Task: estimate the r2SCAN+SOC result for ScAlSi in I4$_1$md.
Answer: volume 18.4 A^3/atom

Q: What does LDA give for Au2HgSiSSe3 in Cm?
A: The calculated electronic band gap is 0.63 eV.

Q: What does AM05 give for CaTl$_2$I$_4$ in C2/m (uniaxially strained by -2.4% along [010])?
A: The calculated minimum direct energy gap is 2.797 eV.

Task: estimate the r2SCAN+rVV10 with HSE06 band edges result for the rhombohedral molybdenum disulfide (0001)/silicon carbide (111)B (F$\bar{4}$3m) heterojunction.
Answer: VBO (MoS$_2$ − SiC) 0.08 eV and CBO (MoS$_2$ − SiC) -0.74 eV

Task: estimate the r²SCAN result for the 119Sn Mössbauer spectrum of Cu10Mn2Fe3Sn5S20 in I222.
Answer: average isomer shift relative to CaSnO$_3$ or SnO$_2$ 1.73 mm/s

Task: estimate the r2SCAN and HSE06 result for Ba$_2$CrNbS$_6$ in C2/m.
Answer: centre of the most intense infrared absorption band 138 cm^-1, integrated intensity of the strongest infrared absorption band 1756 km/mol, total IR intensity 10351 km/mol and ω$_{LO}$,max 405 cm^-1

Q: What does r²SCAN give for Cu2Al2STe3 in C2?
A: The a-axis lattice constant is 12.92 Å, the b lattice parameter is 5.850 Å, the lattice parameter c is 5.859 Å, the ρ is 4.981 g/cm3, the mean nearest-neighbour (NN) spacing is 2.414 Å and the lattice angle β of the conventional cell is 116.2 deg.

Q: What does GGA-PBEsol give for VRu$_3$B in Pm$\bar{3}$m?
A: The lowest zone-center optical phonon frequency (negative if imaginary) is -70.37 cm^-1.

Task: estimate the r²SCAN result for NiBiIn$_4$ in P4/mmm.
Answer: a-axis lattice constant 4.431 Å, lattice parameter c 7.747 Å, ρ 7.935 g/cm3, mean nearest-neighbour (NN) spacing 2.781 Å and average distance d$_{avg}$ from Ni to the 8 nearest atoms 2.693 Å

Task: estimate the r2SCAN+rVV10 result for C$_{16}$H$_{12}$Cl$_2$O$_3$ in Cc.
Answer: mean Bader charge on carbon atoms 0.15 e, mean Bader charge on hydrogen atoms 0.13 e, mean Bader charge on oxygen atoms -1.18 e and mean Bader charge on chlorine atoms -0.23 e

Q: What does r²SCAN give for NaSbBr$_2$F$_4$ in P4$_2$/m?
A: The conduction-band effective mass is 0.83 m_e.

Task: estimate the r2SCAN with HSE06 band edges result for the point defect $\mathrm{Ni_{Zn}}$ in ZrCuSiAs-type LaZnAsO in P4/nmm (at the allowed chemical potentials that minimize its formation energy).
Answer: formation energy with the Fermi level at midgap 0.57 eV

Task: estimate the r2SCAN+U result for GdCo$_3$O$_6$ in C2/m.
Answer: m(Gd) 6.86 μ_B

Q: What does r²SCAN give for Ti$_4$CNS$_2$ in P$\bar{3}$m1?
A: The mean Bader charge on titanium atoms is 1.63 e, the mean Bader charge on carbon atoms is -2.03 e, the mean Bader charge on nitrogen atoms is -1.90 e and the mean Bader charge on sulfur atoms is -1.30 e.

Q: What does r²SCAN give for YMg4Pd5 in P4/mmm (remark: metallic, and in good metals electrons carry most of the heat)?
A: The B/G is 3.30, the compressional wave velocity is 4.41 km s⁻¹, the v$_t$ is 2.05 km s⁻¹, the average speed of sound is 2.31 km s⁻¹, the Debye temperature is 268 K and the minimum lattice thermal conductivity κ$_{min}$ is 0.72 W m-1 K-1.

Task: estimate the r2SCAN+rVV10 result for C4H4KN3O5 in P21/c.
Answer: average volume of potassium atoms by Bader partitioning 19.9 Å³, average volume of carbon atoms by Bader partitioning 6.0 Å³, average volume of oxygen atoms by Bader partitioning 17.8 Å³, average volume of nitrogen atoms by Bader partitioning 12.3 Å³ and average volume of hydrogen atoms by Bader partitioning 1.8 Å³